ReRb3Br2F6 [#12] by r2SCAN -> calculated band gap 0.49 eV
Mg2Ge2SbPAs2 [#1], constrained to the Mg2Sn2SbPAs2 lattice by HSE06 -> ⟨dNN⟩ 2.561 Å, average Ge-site bond length (4 nearest neighbors) 2.548 Å
Pd5CoTe4 [#5] by PBEsol -> modulus of elasticity in shear 33 GPa, Young's modulus 89 GPa
Al2GaB2N5 [#160] by PET-MAD-S 1.6 (machine-learned potential) -> bulk modulus B0 243 GPa
FeEr7I12 [#148] by r2SCAN+rVV10 -> effective density of states for holes at T = 300 K 8.9e+19 cm^-3, splitting between the top valence band and the next same-spin band 0.03 eV, magnitude of the VBM offset between spin channels 0.12 eV
Au6Ti [#12] by r2SCAN -> cell volume per atom 17.1 Å³/atom
stibnite antimony trisulfide, Sb 3d core-level photoemission, reference: antimony, in space group 166 by r2SCAN -> binding energy with respect to the top of the valence band 528.57 eV, core-level ΔEb 0.37 eV, initial-state CLS -0.38 eV, BE shift due to core-hole screening 0.75 eV
LuGd7O12 [#24] by r2SCAN -> cell volume per atom 15.5 Å³/atom
pentavanadium trisilicide (110) on a gadolinium vanadate (100) substrate by r2SCAN+rVV10 -> d_min (film–substrate) 1.91 Å, interfacial dipole -0.38 eV
ZrSn2S5Se [P3m1], -0.8% biaxial strain in the (0001) plane by PET-OMat-S+D3(BJ) (machine-learned potential) -> lowest ω_opt(Γ) (< 0 if imaginary) 23.55 1/cm
bowieite (rhodium(III) sulfide) by r2SCAN with spin–orbit coupling (remark: The undoped crystal's own electrons and holes change the coefficient by 10 μV/K or more up to 10¹⁹ per cm³ at 600 K and up to 10²⁰ at 900 K, and the second set's often at heavier doping and lower temperature too. Those values hang on the gap, and on giving electrons and holes the same relaxation time. r2SCAN usually makes a gap too narrow) -> thermoelectric power of the undoped crystal parallel to the a axis at 300 K -345 μV/K, thermoelectric power of the undoped crystal parallel to the a axis at 600 K -67 μV/K, thermoelectric power of the undoped crystal parallel to the a axis at 900 K 57 μV/K, intrinsic Seebeck coefficient along the b axis at 300 K 525 μV/K, intrinsic Seebeck coefficient along the b axis at 600 K 112 μV/K
Ni2MgY2 [#65] by r2SCAN -> reflectance dip wavelength 420 nm, minimum reflectance of the dip 51 %
Rh3Sr [#166] by r2SCAN -> plasma frequency ωp 3.07 eV, RMS Fermi velocity 2.58 ×10⁵ m/s, ρ0 × λ 15.2 ×10⁻¹⁶ Ω m², lowest free-carrier plasma energy 1.91 eV, maximum Drude plasma frequency 3.51 eV, product of resistivity and electron mean free path along the most favourable axis 12.1 ×10⁻¹⁶ Ω m²
InPd4Ni2 [#65] by PBEsol -> bulk modulus B0 186 GPa
CoMn3 [#123] by r2SCAN -> number of electrons in occupied 3d states per Mn atom 5.6, manganese 3d band centre (filled states only, Fermi level at zero) -3.41 eV, number of electrons in occupied 3d states per Co atom 7.9, cobalt 3d band centre (filled states only, Fermi level at zero) -2.37 eV
Cs2AgInCl6 double perovskite [Fm-3m] by M05-2X -> calculated minimum direct energy gap 5.289 eV
LuTiO3Br [C2/m] by r2SCAN -> me* (DOS) 9.2 m_0, NC (300 K) 7e+20 cm^-3, E_CB2 − E_CB1 0.29 eV, effective mass of holes 2.0 m_0, hole density-of-states effective mass 3.5 m_0, effective density of states for holes at T = 300 K 1.6e+20 cm^-3
ordered FrI0.25Br0.75 [#65] by r2SCAN+rVV10 -> electric field gradient (EFG) Vzz at iodine nuclei 0.70 ×10²¹ V/m², EFG asymmetry parameter η at the I site 0.85, magnitude of the I quadrupole coupling constant 11.6 MHz, frequency of the uppermost I NQR line 3.15 MHz
TaAgS3 [#63] by r2SCAN -> number of electrons in occupied 4d states per Ag atom 9.8, silver 4d band centre (filled states only, Fermi level at zero) -3.87 eV, number of electrons in occupied 5d states per Ta atom 3.6, number of electrons in occupied 3p states per S atom 4.5, sulfur 3p band centre (filled states only, Fermi level at zero) -3.90 eV
SnCu2RbCl8 [#2] by r2SCAN+U+rVV10 -> Cu–Cl nearest-neighbor distance 2.22 Å, Sn–Cl nearest-neighbor distance 2.39 Å, Rb–Cl nearest-neighbor distance 3.26 Å
silver orthoborate [#167] by r2SCAN -> mean vibrational wavenumber of the Ag sublattice 100 1/cm, mean vibrational wavenumber of the B sublattice 864 1/cm, mean vibrational wavenumber of the O sublattice 465 1/cm
WxMo1−xS2 (x = 0.881) [#194], substitutionally disordered alloy by r2SCAN+rVV10 -> mixing energy -0.7 meV/atom, regular-solution coefficient of the mixing energy -0.019 eV per shared site, volumetric mass density 7.25 g/cm³, volume expansion relative to Vegard's rule 0.0 %
P4/nmm LaOBr(001) on P-6m2 WN(10-10) by r2SCAN+rVV10 (remark: an idealized interface; this method failed its lab check) -> inverse interface capacitance 1/Ci (ions frozen) 7.2 m²/F, interface contribution to EOT (frozen ions) 2.5 Å
C10H8I2N2Pd [#15] by r2SCAN+rVV10 -> number of electrons in occupied 2p states per N atom 3.4, normalized first moment of the occupied N 2p projected density of states about the VBM -5.61 eV, number of electrons in occupied 1s states per H atom 0.7, normalized first moment of the occupied H 1s projected density of states about the VBM -6.46 eV, number of electrons in occupied 4d states per Pd atom 8.9, normalized first moment of the occupied Pd 4d projected density of states about the VBM -1.95 eV